First-principles data

With r2SCAN, we obtain for Mg2Ni12P7 (space group P-3) a number of 3d electrons per nickel atom in filled states of 8.8, a barycentre of the filled part of the Ni 3d band referenced to the Fermi energy of -2.66 eV, a number of 3p electrons per phosphorus atom in filled states of 4.0 and a barycentre of the filled part of the P 3p band referenced to the Fermi energy of -5.54 eV.
With r2SCAN, we obtain for Fe4Ni15Pt (space group P4/mmm) a formation energy of -0.11 eV/atom.
With HSE06, we obtain for cinnabar-phase cadmium(II) telluride (+1% uniaxial strain along [1-100]) a minimum optical phonon frequency ω_min at the Γ point (imaginary modes negative) of 23.37 cm^-1.
Calculations on Fr3Hg2F7 (space group I4/mmm) with HSE06 yield a calculated smallest direct gap of 4.65 eV, a calculated Eg (with SOC) of 2.89 eV and a calculated Eg^dir (with SOC) of 4.41 eV.
With r2SCAN+rVV10, we obtain for Sn2Se3 (tin sesquiselenide) (space group Cc) a mass-specific isochoric heat capacity at 298 K of 0.253 J g⁻¹ K⁻¹.
Calculations on a (10-10)-oriented surface of SrGe4O9 (space group P321) (GeO (out of GeO2) termination above O (out of GeO2) and O) with r2SCAN yield a surface energy σ of 1.15 J m⁻².
Calculations on Cu6TiIn (space group P21/m) (2 + 2 superlattice) with r2SCAN yield a crystal density of 8.566 g/cc, an avg. NN distance rNN of 2.552 Å, an a-axis length of 4.564 Å, a b-axis lattice constant of 4.324 Å, a length of lattice vector c of 10.68 Å and an angle between the a and c axes of the conventional cell of 90.32 deg.
With r2SCAN, we obtain for the (100) surface of Au2TiAl (space group Fm-3m) (ending in half a plane of Au over TiAl) a surface energy σ of 1.71 J m⁻².
Calculations on Zn2TeSe (space group I-42d) with Stillinger-Weber (force field) yield a modulus of rigidity (Hill average) of 31.96 GPa, an aggregate Young's modulus Y (VRH) of 83.89 GPa, an elastic constant C11 of 106.3 GPa, an elastic constant C12 of 56.56 GPa, an elastic constant C13 of 59.04 GPa and an elastic constant C33 of 109.2 GPa.
Calculations on Ba2TeSe (space group R-3m) with r2SCAN+rVV10 and r2SCAN yield an electron Fröhlich coupling constant of 1.89, a binding energy of the electron polaron of 38 meV, a polaron effective mass m*p (electron) of 0.59 m_e, a Fröhlich electron-phonon coupling parameter for holes of 2.30, a binding energy E_pol of a hole polaron of 46 meV and a polaron-renormalized hole effective mass of 1.1 m_e.
With r2SCAN, we obtain for LaBiScO2 (space group Cmcm) a La-5d N(EF) per eV per La atom of 0.077, a La-4f N(EF) per eV per La atom of 0.029, a Bi-6s N(EF) per eV per Bi atom of 0.013, a Bi-6p N(EF) per eV per Bi atom of 0.45, a Sc-3d N(EF) per eV per Sc atom of 0.049 and an O-2p N(EF) per eV per O atom of 0.010.
Calculations on BaB12H12 (barium closo-dodecaborate) (space group P31c) (at 600 K) with r2SCAN yield a 50% quantile of the κL-weighted phonon frequency distribution for a 100 nm grain size of 43 cm^-1 and a 90% quantile of the κL-weighted phonon frequency distribution for a 100 nm grain size of 76 cm^-1.
Calculations on CsAg2CeCl6 (space group R-3) with r2SCAN+U shifted to the HSE06 gap yield an ordinary-ray index of refraction at a wavelength of 589 nm of 1.64 and a refractive index along the c axis at 589 nm of 1.62.
With r2SCAN+U, we obtain for K3MnO4 (space group I-42m) a dE_g/dP of -6.8 meV/GPa, a calculated band gap volume deformation potential of 0.25 eV, a calculated V(∂Eg^dir/∂V) of 0.44 eV, a d ln μ/d ln V of the magnetic moment μ of 0.10 and an inverse volume compressibility of 36.6 GPa.
Calculations on the hexagonal Ta3AlC2(0001)/rhombohedral KLaO2(10-14) interface with r2SCAN+rVV10 yield a minimum interfacial distance of 2.05 Å and an interfacial dipole shift of 4.20 eV.
With r2SCAN, we obtain for LaZn4 (space group Cmcm) a resistivity–mean free path product along the worst axis of 19.8 ×10⁻¹⁶ Ω m².
With r2SCAN, we obtain for Ti2TaAl (space group Cmcm) a Ti-3d N(EF) per eV per Ti atom of 0.73, a Ta-5d N(EF) per eV per Ta atom of 0.64 and an Al-3p N(EF) per eV per Al atom of 0.26.
Calculations on PtBe (space group Pm-3m) with r2SCAN yield a Fermi-level DOS including spin-orbit effects of 0.37 per eV per atom and a cohesion energy calculated with SO coupling of 5.22 eV/atom.
With HSE06, we obtain for a Cu vacancy defect in CuInHfS4 (space group Imma) a (0/-1) thermodynamic transition level above the valence band edge of 0.02 eV and a (0/-1) thermodynamic transition level below the conduction band edge of 1.28 eV.
Calculations on Fe4RuRh15 (space group P4/mmm) with r2SCAN yield a calculated band gap Eg of 0.00 eV.
Calculations on NbNCl (space group Pmmn) with r2SCAN yield a crystal density of 4.25 g/cc, a formation energy with respect to competing phases of 19 meV per atom, a cohesive energy Ec of 5.53 eV/atom and a density of states at the Fermi level of 0.24 per eV per atom.
Calculations on La4Bi2SbN2 (space group C2/m) with r2SCAN+rVV10 yield a La-5d N(EF) per eV per La atom of 0.081, a La-4f N(EF) per eV per La atom of 0.018, a Bi-6s N(EF) per eV per Bi atom of 0.005, a Bi-6p N(EF) per eV per Bi atom of 0.34, a Sb-5s N(EF) per eV per Sb atom of 0.005 and a Sb-5p N(EF) per eV per Sb atom of 0.090.
With rMS-RPBEl, we obtain for SrCaRuH6 (space group F-43m) a cell volume per atom of 11.7 Å³ per atom.
Calculations on KTe2F9 (space group P-1) with r2SCAN+rVV10 yield a mean Bader charge on potassium atoms of 0.92 e, a mean Bader charge on tellurium atoms of 2.79 e and a mean Bader charge on fluorine atoms of -0.72 e.
With r2SCAN+rVV10 and r2SCAN, we obtain for Ba3ThSe7 (space group Imm2) an electron Fröhlich coupling constant of 1.79, a binding energy of the electron polaron of 38 meV, a polaron effective mass m*p (electron) of 0.68 m_e, a Fröhlich electron-phonon coupling parameter for holes of 2.42, a binding energy E_pol of a hole polaron of 52 meV and a polaron-renormalized hole effective mass of 1.9 m_e.
Calculations on CuAl2O4 (copper(II) aluminate) (space group I41/amd) with r2SCAN+U yield a number of 3d electrons per copper atom in filled states of 9.1, an occupied Cu 3d band center relative to the valence band maximum of -3.40 eV, a number of 3p electrons per aluminum atom in filled states of 0.7, an occupied Al 3p band center relative to the valence band maximum of -4.13 eV, a number of 2p electrons per oxygen atom in filled states of 5.2 and an occupied O 2p band center relative to the valence band maximum of -3.17 eV.
Calculations on amorphous Ta59Y22Al19 oxide with r2SCAN+rVV10 (remark: a learned potential made the glass; this method failed its lab check; its conductivities tend to be low) yield a thermal conductivity at 600 K from Allen-Feldman theory of 0.865 W/mK.
Calculations on RaAs3 (space group C2/m) with r2SCAN+rVV10 yield a volume-normalized absorption cross section of a small nanosphere in water (400–700 nm) of 7.5 μm²/μm³ and a volume-normalized absorption cross section of a small nanosphere in water (700–1350 nm) of 1.9 μm²/μm³.
With r2SCAN+rVV10, we obtain for Bi3SbSe6 (space group P21/m) an antimony electric field gradient (Vzz) of -16.7 ×10²¹ V/m², an EFG asymmetry parameter η at the Sb site of 0.14, a magnitude of the Sb quadrupole coupling constant of 220 MHz and a highest Sb NQR frequency of 65.6 MHz.
Calculations on the (0001) surface of CsTa3O6(SeO3)2 (space group P-3m1) (ending in half a plane of Cs over 3 O) with r2SCAN yield an outward shift δz of outer Cs atoms with respect to mid-slab of -0.45 Å.
Calculations on BaLa2Ti3O10 (space group P21/m) with r2SCAN yield a number of 3d electrons per titanium atom in filled states of 2.0, an occupied Ti 3d band center relative to the valence band maximum of -2.82 eV, a number of 2p electrons per oxygen atom in filled states of 4.9 and an occupied O 2p band center relative to the valence band maximum of -1.91 eV.
With r2SCAN, we obtain for a (100)-oriented surface of In5GaSb6 (space group C2) (20.5 Å film) an avg. NN distance rNN of 2.764 Å, a geometric slab thickness excluding atomic radii of 19.01 Å and a closest atom–atom distance of 2.671 Å.